Simulation summary

Compound, Symmetry, System, Theory, Result
Zn5AgSi, P4/mmm, -, MS-PBEl, average DOS within approximately ±0.2 eV of the Fermi level 0.230 states/eV per atom
K2Li4UO6, No. 164, -, r2SCAN with spin–orbit coupling, r2SCAN+SOC band gap 2.06 eV
CsPaUO6, No. 74, -, r2SCAN with spin–orbit coupling, valence-band spin splitting 0.00 meV; k-linear spin-splitting coefficient of the valence band 0.00 eV Å; conduction-electron spin splitting 0.00 meV; CB spin-splitting coefficient α 0.00 eV Å
Mg3Cd3SeTe5, No. 156, -, DFT-r2SCAN, V/N 33.3 Å^3/atom
cubic perovskite potassium bismuthate (110) surface, No. 221, -, DFT-r2SCAN, specific surface energy 0.92 J m-2
ordered Mg0.2Hg0.4Cd0.4Se, No. 119, "Vac_Se^0 center, site 2c at 0 0.5 0.25, Se-rich", r2SCAN+rVV10, energy of formation 1.52 eV
SrLa2O4, Fd-3m, "(110) surface, ending in half a plane of La over O", DFT-r2SCAN, occupied surface-state level above the bulk VBM 0.53 eV; depth of empty surface states below the conduction band minimum 1.36 eV; scalar surface stress ½ Tr f (positive if tensile) -0.3 N/m
SrMg2Ag9, No. 166, -, DFT-r2SCAN, mean Sr Bader volume 19.5 Å^3; mean Mg Bader volume 9.3 Å^3; mean Ag Bader volume 22.9 Å^3